* monoclinic C6H10O6 (C2): r2SCAN+rVV10 ΔE_hull 216 meV per atom, cohesive energy Ec 4.55 eV per atom, volumetric mass density 1.56 g/cm³
* triclinic lithium copper mercury chloride (Li2CuHgCl6) (P1): r2SCAN meta-GGA ΔE_hull 41 meV per atom, cohesive energy Ec 2.78 eV per atom, volumetric mass density 3.71 g/cm³, DFT+SOC formation energy -1.251 eV per atom